First-principles data

Calculations on V2(PO4)3 (space group P-1) with r2SCAN+U yield a 1D u_rms(V) at 298 K of 0.068 angstrom, a 1D u_rms(P) at 298 K of 0.069 angstrom and a 1D u_rms(O) at 298 K of 0.103 angstrom. Calculations on wulfenite (MoPbO₄) (space group I4₁/a) with r²SCAN yield a 1D u_rms(Pb) at 298 K of 0.111 angstrom, a 1D u_rms(Mo) at 298 K of 0.093 angstrom and a 1D u_rms(O) at 298 K of 0.121 angstrom. Calculations on TiMn₃O₈ (space group P6₃mc) with r2SCAN+U yield a 1D u_rms(Mn) at 298 K of 0.057 angstrom, a 1D u_rms(Ti) at 298 K of 0.064 angstrom and a 1D u_rms(O) at 298 K of 0.068 angstrom. Calculations on Co2Si-type Ni₂Ge with r²SCAN yield a 1D u_rms(Ni) at 298 K of 0.086 angstrom and a 1D u_rms(Ge) at 298 K of 0.081 angstrom. Calculations on In₂Ba₃P₄ (space group C2/c) with r2SCAN+rVV10 yield a 1D u_rms(Ba) at 298 K of 0.117 angstrom, a 1D u_rms(In) at 298 K of 0.098 angstrom and a 1D u_rms(P) at 298 K of 0.103 angstrom. Calculations on MoCs₂BrCl₅ (space group I4mm) with r2SCAN+U+rVV10 yield a 1D u_rms(Cs) at 298 K of 0.159 angstrom, a 1D u_rms(Mo) at 298 K of 0.131 angstrom, a 1D u_rms(Br) at 298 K of 0.144 angstrom and a 1D u_rms(Cl) at 298 K of 0.160 angstrom. Calculations on TbNaO₂ (space group I4₁/amd) with r²SCAN yield a 1D u_rms(Na) at 298 K of 0.132 angstrom, a 1D u_rms(Tb) at 298 K of 0.066 angstrom and a 1D u_rms(O) at 298 K of 0.079 angstrom. With r²SCAN, we obtain for AlGaZnS₄ (space group I4̄) a 1D u_rms(Zn) at 298 K of 0.103 angstrom, a 1D u_rms(Ga) at 298 K of 0.093 angstrom, a 1D u_rms(Al) at 298 K of 0.089 angstrom and a 1D u_rms(S) at 298 K of 0.093 angstrom. With r²SCAN, we obtain for Ba3Lu4O9 (space group R32) a 1D u_rms(Ba) at 298 K of 0.132 angstrom, a 1D u_rms(Lu) at 298 K of 0.066 angstrom and a 1D u_rms(O) at 298 K of 0.115 angstrom. Calculations on BaCF (space group C2/m) with r²SCAN yield a 1D u_rms(Ba) at 298 K of 0.107 angstrom, a 1D u_rms(C) at 298 K of 0.138 angstrom and a 1D u_rms(F) at 298 K of 0.129 angstrom. With r²SCAN, we obtain for Al₆B₅O₁₅F₃ (space group P6₃/m) a 1D u_rms(Al) at 298 K of 0.057 angstrom, a 1D u_rms(B) at 298 K of 0.061 angstrom, a 1D u_rms(O) at 298 K of 0.065 angstrom and a 1D u_rms(F) at 298 K of 0.071 angstrom. Calculations on NaHoSe2 (space group R-3m) with r2SCAN+rVV10 yield a 1D u_rms(Na) at 298 K of 0.133 angstrom, a 1D u_rms(Ho) at 298 K of 0.090 angstrom and a 1D u_rms(Se) at 298 K of 0.091 angstrom. With r2SCAN+rVV10, we obtain for Bi₂ZnCaBa (space group Cmc2₁) a 1D u_rms(Ba) at 298 K of 0.123 angstrom, a 1D u_rms(Ca) at 298 K of 0.113 angstrom, a 1D u_rms(Zn) at 298 K of 0.127 angstrom and a 1D u_rms(Bi) at 298 K of 0.106 angstrom. With r²SCAN, we obtain for SrMgGe (space group Pnma) a 1D u_rms(Sr) at 298 K of 0.101 angstrom, a 1D u_rms(Mg) at 298 K of 0.105 angstrom and a 1D u_rms(Ge) at 298 K of 0.093 angstrom. Calculations on NiSiTe (space group Pca2₁) with r²SCAN yield a 1D u_rms(Ni) at 298 K of 0.068 angstrom, a 1D u_rms(Si) at 298 K of 0.080 angstrom and a 1D u_rms(Te) at 298 K of 0.070 angstrom. Calculations on MnSO₃ (space group R3̄) with r2SCAN+U yield a 1D u_rms(Mn) at 298 K of 0.096 angstrom, a 1D u_rms(S) at 298 K of 0.087 angstrom and a 1D u_rms(O) at 298 K of 0.107 angstrom. Calculations on Zr₆FeCl₁₄ (space group Cmce) with r2SCAN+rVV10 yield a 1D u_rms(Fe) at 298 K of 0.085 angstrom, a 1D u_rms(Zr) at 298 K of 0.101 angstrom and a 1D u_rms(Cl) at 298 K of 0.133 angstrom. Calculations on YSi₂ (space group C2/m) with r²SCAN yield a 1D u_rms(Y) at 298 K of 0.072 angstrom and a 1D u_rms(Si) at 298 K of 0.080 angstrom. Calculations on Pb₃O₄ (space group Pbam) with r²SCAN yield a 1D u_rms(Pb) at 298 K of 0.108 angstrom and a 1D u_rms(O) at 298 K of 0.102 angstrom. Calculations on SnSc₃C (space group Pm3̄m) with r²SCAN yield a 1D u_rms(Sc) at 298 K of 0.072 angstrom, a 1D u_rms(Sn) at 298 K of 0.073 angstrom and a 1D u_rms(C) at 298 K of 0.067 angstrom. Calculations on Ba₄SbAsO (space group I4mm) with r2SCAN+rVV10 yield a 1D u_rms(Ba) at 298 K of 0.134 angstrom, a 1D u_rms(Sb) at 298 K of 0.111 angstrom, a 1D u_rms(As) at 298 K of 0.116 angstrom and a 1D u_rms(O) at 298 K of 0.112 angstrom. Calculations on ScRa₂O₃F (space group I4mm) with r²SCAN yield a 1D u_rms(Ra) at 298 K of 0.084 angstrom, a 1D u_rms(Sc) at 298 K of 0.074 angstrom, a 1D u_rms(O) at 298 K of 0.097 angstrom and a 1D u_rms(F) at 298 K of 0.122 angstrom. With r²SCAN, we obtain for Cs2AgF4 (space group Cmce) a 1D u_rms(Cs) at 298 K of 0.145 angstrom, a 1D u_rms(Ag) at 298 K of 0.111 angstrom and a 1D u_rms(F) at 298 K of 0.160 angstrom. With r²SCAN, we obtain for Ga₂BiS₄ (space group P4/nnc) a 1D u_rms(Bi) at 298 K of 0.112 angstrom, a 1D u_rms(Ga) at 298 K of 0.110 angstrom and a 1D u_rms(S) at 298 K of 0.111 angstrom.